r2SCAN meta-GGA run on NaTl-type LiGa finished: bare intraband plasma frequency ħω_p = 2.16 eV, lowest plasmon energy ħω_pl = 13.65 eV, solar-weighted absorptance of an optically thick sample = 43 %, fraction of daylight transmitted by a 10-nm-thick film = 14 %, mean imaginary part of the interband dielectric function from 800 to 2500 nm = 24
r2SCAN meta-GGA run on Ta₅Ge₃ (#140) finished: bare intraband plasma frequency ħω_p = 2.55 eV, smallest eigenvalue of the unscreened plasma frequency tensor = 2.32 eV, lowest plasmon energy ħω_pl = 21.66 eV, solar-weighted absorptance of an optically thick sample = 45 %, fraction of daylight transmitted by a 10-nm-thick film = 20 %, width of the photon-energy range with hyperbolic dispersion = 0.00 eV
r2SCAN meta-GGA run on Pd₂Al₃ (#139) finished: bare intraband plasma frequency ħω_p = 6.10 eV, smallest eigenvalue of the unscreened plasma frequency tensor = 5.11 eV, lowest plasmon energy ħω_pl = 18.43 eV, solar-weighted absorptance of an optically thick sample = 38 %, fraction of daylight transmitted by a 10-nm-thick film = 23 %, width of the photon-energy range with hyperbolic dispersion = 0.00 eV
r2SCAN meta-GGA run on Mg6InGa2 (Immm) finished: bare intraband plasma frequency ħω_p = 4.97 eV, smallest eigenvalue of the unscreened plasma frequency tensor = 4.76 eV, lowest plasmon energy ħω_pl = 12.04 eV, Q_LSP (−ε′/ε″) at 633 nm = 0.83, solar-weighted absorptance of an optically thick sample = 22 %, fraction of daylight transmitted by a 10-nm-thick film = 15 %
r2SCAN meta-GGA run on BaCu₅P₃ (#63) finished: bare intraband plasma frequency ħω_p = 3.38 eV, smallest eigenvalue of the unscreened plasma frequency tensor = 2.17 eV, lowest plasmon energy ħω_pl = 13.94 eV, solar-weighted absorptance of an optically thick sample = 54 %, fraction of daylight transmitted by a 10-nm-thick film = 37 %, width of the photon-energy range with hyperbolic dispersion = 0.00 eV
r2SCAN meta-GGA run on Sr₂YPd₉ (#166) finished: bare intraband plasma frequency ħω_p = 3.01 eV, smallest eigenvalue of the unscreened plasma frequency tensor = 2.31 eV, lowest plasmon energy ħω_pl = 9.03 eV, Q_LSP (−ε′/ε″) at 633 nm = 0.30, solar-weighted absorptance of an optically thick sample = 41 %, fraction of daylight transmitted by a 10-nm-thick film = 26 %
r2SCAN meta-GGA run on ScGaAl (#71) finished: bare intraband plasma frequency ħω_p = 4.40 eV, smallest eigenvalue of the unscreened plasma frequency tensor = 3.74 eV, lowest plasmon energy ħω_pl = 15.01 eV, solar-weighted absorptance of an optically thick sample = 43 %, fraction of daylight transmitted by a 10-nm-thick film = 24 %, width of the photon-energy range with hyperbolic dispersion = 0.00 eV
r2SCAN meta-GGA run on Ti4Ni4Si7 (I4/mmm) finished: bare intraband plasma frequency ħω_p = 2.19 eV, smallest eigenvalue of the unscreened plasma frequency tensor = 1.91 eV, solar-weighted absorptance of an optically thick sample = 46 %, fraction of daylight transmitted by a 10-nm-thick film = 25 %, mean imaginary part of the interband dielectric function from 800 to 2500 nm = 36